## IrSi in Pm-3m
SCAN results
volume of the conventional unit cell (2 atoms): 25.67 Å³
volume per atom: 12.83 Å³

## BeFeRbAs₂ in Pmmn, orthorhombic
r2SCAN+rVV10 results
cell volume (20 atoms): 428.2 Å³
volume per atom: 21.41 Å³

## In₃Hg₂Ag₃Se₈ in P-4, tetragonal
DFT (PBEsol) results
unit cell volume (16 atoms): 442.7 Å³

## Cu₄PtLu in F-43m, cubic
DFT (PBE) results
unit cell volume (24 atoms): 347.7 Å³
volume per atom: 14.49 Å³

## AlIn₂Hf₃ in P4/mmm, tetragonal
rMS-RPBEl results
unit cell volume (Z = 1): 122.5 Å³

## TaNbC2 in P-6m2
DFT (PBE) results
unit cell volume: 92.04 Å³
number of atoms in the cell: 8

## WInN₃ in P2₁/m, monoclinic
MS0 results
conventional cell volume: 154.1 Å³
number of formula units Z: 2

## V₂ErGdO₈ in I-4m2, tetragonal
DFT (PBE) results
unit cell volume (24 atoms): 330.6 Å³

## Hg₂Mg₅S₆Se in Imm2, orthorhombic
PET-OMat-S (machine-learned potential) results
unit cell volume: 690.8 Å³
number of formula units Z: 2

## Ti₂WO₆ in P-31m, trigonal
PET-OMat-S (machine-learned potential) results
unit cell volume: 99.62 Å³
number of atoms in the cell: 9

## AlGaMgO₄ in R3m, rhombohedral
DFT (PBEsol) results
unit cell volume (hexagonal axes, Z = 3): 213.8 Å³
volume per atom: 10.18 Å³

## PtBr₂F₂ in Pmna, orthorhombic
rev-vdW-DF2 results
unit cell volume: 188.7 Å³
number of atoms in the cell: 10

## V₂Ta₂Si₄Sb₃P in I4mm, tetragonal
BEEF-vdW results
unit cell volume: 402.5 Å³
number of atoms in the cell: 24

## Rh₃V in P6₃/mmc, hexagonal
r2SCAN meta-GGA results
unit cell volume: 107.7 Å³
number of atoms in the cell: 8

## GaInC₃N₆ in R3c, rhombohedral
PET-MAD-S 1.6 (machine-learned potential) results
cell volume (hexagonal axes, Z = 6): 826.6 Å³
volume per atom: 12.52 Å³

## Ba₃B₂N₄ (barium nitridoborate) in P2₁2₁2₁, orthorhombic
PET-MAD-S 1.6+D3(BJ) (machine-learned potential) results
volume of the unit cell: 685.8 Å³
number of formula units Z: 4